ordered Cs0.5K0.5NaTe in P-3m1 / hybrid DFT (HSE06) / cell volume (6 atoms): 227.1 Å³ / volume per atom: 37.85 Å³
Hf3ZrN in Pm / DFT (r2SCAN) / cell volume V (Z = 1): 93.65 Å³
CoLa2GeO6 in P4/mmm / MACE-MPA-0 (machine-learned potential) / unit-cell volume: 120.6 Å³ / number of atoms in the cell: 10
In2O3 in C2/m / SevenNet-l3i5 (machine-learned potential) / unit cell volume (20 atoms): 275.8 Å³
Na3AgSn2O6 in C2/m / r²SCANh / unit cell volume (Z = 2): 295.9 Å³
Bi2Cs3Sb5 in P41 / r²SCAN+rVV10 / unit cell volume: 1856 Å³ / number of atoms in the cell: 40
SnNaSb in P63mc / hybrid DFT (HSE06) / conventional cell volume: 192.1 Å³ / number of formula units Z: 2
WTa2CN2 in Pm / DFT (PBEsol) / unit-cell volume (6 atoms): 66.91 Å³
Al4S4BrClI2 in P1 / r²SCAN+D3(BJ)-ATM / unit cell volume: 341.2 Å³ / number of formula units Z: 1
K2CdN12 in P-4 / DFT (r2SCAN) / unit-cell volume: 303.9 Å³ / number of atoms in the cell: 15
AuInSb2 in P3m1 / BLYP / cell volume (4 atoms): 142.7 Å³ / volume per atom: 35.67 Å³
PbSnZn2Sb4 in I-4 / hybrid DFT (HSE06) / volume of the conventional unit cell (16 atoms): 518.4 Å³
arsenopyrite-type RuSbTe / r²SCAN+rVV10 / cell volume: 266.2 Å³ / number of formula units Z: 4
Pt9FeV2 in P4/mmm / hybrid DFT (HSE06) (remark: doubtful) / volume of the conventional unit cell (Z = 1): 177.5 Å³
IrCuF6 in P-1 / DFT (r2SCAN) / unit cell volume (8 atoms): 97.12 Å³ / volume per atom: 12.14 Å³
FeOs2Ge in Fm-3m / DFT (r2SCAN) / unit-cell volume (Z = 4): 216.0 Å³
Mo4VTi in P4/mmm / DFT (r2SCAN) / unit-cell volume: 91.20 Å³ / number of atoms in the cell: 6 / volume per atom: 15.20 Å³
SnCu2BaS3Se in P1 / DFT (r2SCAN) / unit cell volume (Z = 1): 198.9 Å³
InZnTi4C2 in P-6m2 / DFT (r2SCAN) / cell volume (8 atoms): 115.0 Å³
SrInAs in Pnma / r²SCAN+rVV10 / unit cell volume: 347.3 Å³ / number of formula units Z: 4
Nb2Zr7 in P-6m2 / PET-MAD-S 1.6 (machine-learned potential) / volume of the conventional unit cell: 198.4 Å³ / number of formula units Z: 1
AlPd3Ca2 in R-3m / r²SCAN+rVV10 / unit-cell volume (hexagonal axes, Z = 3): 335.0 Å³ / volume per atom: 18.61 Å³
Mn2CaPAs in I4mm / DFT (PBEsol) / volume of the unit cell: 156.2 Å³ / number of atoms in the cell: 10 / volume per atom: 15.62 Å³
AuTa2 in Fmmm / vdW-DF3-opt1 / unit cell volume: 208.2 Å³ / number of atoms in the cell: 12